DFT results

## Zn4AsNCl2 [I-4, tetragonal]
DFT-r2SCAN results
CBM effective mass: 0.21 m_e

## Ga4HgSb4Te [R3m, rhombohedral]
r2SCAN+rVV10 results
CBM effective mass: 0.03 m_e

## K2ZrTiO6 [Cm], +0.8% uniaxial strain along [100]
DFT-r2SCAN results
CBM effective mass: 1.67 m_e

## cobalt orthosilicate [Imma, orthorhombic]
r2SCAN+U results
CBM effective mass: 14.00 m_e

## Cd2ZnMg2O5 [Cm, monoclinic]
r2SCAN+D4 results
CBM effective mass: 0.24 m_e

## Yb2SiS4 [P2_1/m, monoclinic]
DFT-r2SCAN results
CBM effective mass: 0.50 m_e

## C3H3BrN2Se3 [P2_1/m, monoclinic]
r2SCAN+D3(BJ) results
remark: doubtful
CBM effective mass: 2.32 m_e

## post-perovskite magnesium metagermanate
DFT-r2SCAN results
CBM effective mass: 0.32 m_e

## Y2CS [R-3m, rhombohedral]
DFT-r2SCAN results
CBM effective mass: 0.19 m_e

## BiAsO3 [P21/m]
DFT-r2SCAN results
CBM effective mass: 0.60 m_e

## Al2Ga2Te3Se3 [Cm, monoclinic]
vdW-DF3-opt2 results
remark: doubtful
CBM effective mass: 0.33 m_e

## CsRbH2Se2 [Pm]
r2SCAN+SOC results
CBM effective mass: 0.37 m_e

## C16H16N2O3 [P-1, triclinic]
r2SCAN+rVV10 results
CBM effective mass: 5.80 m_e

## KCsGeCl6 [F-43m, cubic]
r2SCAN+D3(BJ)-ATM results
CBM effective mass: 0.56 m_e

## UOIBr2 [C2/m, monoclinic]
r2SCAN+rVV10 results
CBM effective mass: 21.00 m_e

## Ag2CaS2 [P-3m1, trigonal]
DFT-r2SCAN results
CBM effective mass: 0.22 m_e

## ZrIn2Br4Cl2 [C2/m, monoclinic]
r2SCAN+rVV10 results
CBM effective mass: 1.60 m_e

## C7H15NO10Zn [P-1, triclinic]
r2SCAN+rVV10 results
CBM effective mass: 3.80 m_e

## BiPbSnSbO4Cl2 [Amm2, orthorhombic], 1 + 1 superlattice
DFT (LDA) results
CBM effective mass: 0.34 m_e

## Zn4MgO5 [P3m1, trigonal]
DFT-r2SCAN results
CBM effective mass: 0.29 m_e

## C10H10F2CdN6O2 [P-1]
rVV10 results
remark: doubtful
CBM effective mass: 3.32 m_e

## CrCmTeO6 [P-31c, trigonal]
r2SCAN+U results
CBM effective mass: 0.57 m_e

## C22H14N2O2S [C2/c, monoclinic], +1.6% biaxial strain in the (100) plane, other dimensions held
SCC-DFTB+LJ (tight binding) results
remark: doubtful
CBM effective mass: 9.30 m_e

## CrZnKCl6 [P-31c, trigonal]
r2SCAN+U+rVV10 results
CBM effective mass: 22.00 m_e